Simulation summary

BiOF (P4/nmm) was studied in a learned potential, at 300 K with vibrations, on a structure that the potential relaxed and DFT didn't, where its finite-temperature volume V at room temperature (MLIP, vibrations included) equals 15.22 A^3/atom.